First-principles data

Task: estimate the r²SCAN result for Ba$_2$EuPuO$_6$ (P2$_1$/c, #14).
Answer: electron DOS effective mass 14 m0, effective density of states in the conduction band at 300 K 1.3e+21 cm⁻³, separation between the lowest conduction band and the next one of the same spin 0.00 eV, valence-band hole effective mass 11 m0, m$_{dh}$* 7.6 m0 and VB effective density of states at 300 K 5.2e+20 cm⁻³

Task: estimate the r²SCAN result for AgCdF4 (I4/mcm).
Answer: energy above the convex hull 0.0 meV atom⁻¹, E$_{coh}$ per atom 3.16 eV/atom and calculated density 6.14 g/cm3

Task: estimate the r2SCAN shifted to the HSE06 gap result for Sr$_3$OS$_2$ (P$\bar{3}$m1, #164).
Answer: photon energy hν at the 1 per micron onset of direct absorption 3.96 eV, theoretical onset–gap separation (E$_{onset}$ − E$_{gap}$) 0.49 eV, photon energy hν at the 10 per micron onset of direct absorption 4.21 eV, linear absorption coefficient (direct transitions, 589 nm) 0.00 per μm and limiting efficiency of a 0.5-micrometre-thick solar cell based on the direct absorption spectrum 0.0 %

Q: What does r2SCAN with HSE06 band edges give for the oxygen self-interstitial in AgSnO(PO4) (C2/c) (atomic chemical potentials pinned by the products of host decomposition) (remark: further charges may be stable)?
A: The formation energy (charge -1, Fermi level at VBM) is 4.81 eV and the formation energy (charge -2, Fermi level at VBM) is 6.96 eV.

Task: estimate the r²SCAN result for Ta$_3$Tc (P4/mmm, #123).
Answer: net spin moment 0.0 Bohr magnetons per atom

Q: What does r2SCAN+U+rVV10 give for Rb$_2$CuI$_2$Cl$_2$ (Cmce, #64)?
A: The net spin moment is 0.0 Bohr magnetons per atom.

Q: What does r2SCAN+rVV10 give for rhombohedral graphite (C)?
A: The N_2p(E$_F$) of C in states/(eV·C atom) is 0.002.

Task: estimate the r2SCAN+U result for BaFe2F7 (P21/c).
Answer: energy above the convex hull 0.0 meV atom⁻¹ and calculated density 4.65 g/cm3

Task: estimate the r2SCAN with HSE06 band edges result for the TaN/InGaAs$_2$(001) interface (remark: this method failed a lab check: a barrier's change between two contacts on one III–V crystal; this method failed a lab check: a barrier's change between two nitrides or other such compounds on Si or Ge).
Answer: n-type Schottky barrier height -0.03 eV and p-type Schottky barrier height 0.55 eV

Task: estimate the r²SCAN result for the ZrNi$_4$Ag (100) surface (F$\bar{4}$3m, #216) (outermost layer a half-occupied layer of Ag, subsurface 2 Ni).
Answer: Δz of surface Ag (positive away from the slab center) -0.10 Å

Q: What does r²SCAN give for Sc$_2$Cu$_2$Zn (P4/mbm, #127)?
A: The C11 is 133 GPa, the C12 is 72.4 GPa, the C13 is 75.8 GPa, the C33 is 124 GPa, the C44 is 36.6 GPa and the C66 is 39.7 GPa.

Q: What does r²SCAN give for Ca$_2$AgHgF$_8$ (P$\bar{1}$, #2)?
A: The energy above the convex hull is 23 meV atom⁻¹, the E$_{coh}$ per atom is 4.05 eV/atom, the calculated density is 5.40 g/cm3 and the formation energy per atom including spin-orbit coupling is -2.835 eV/atom.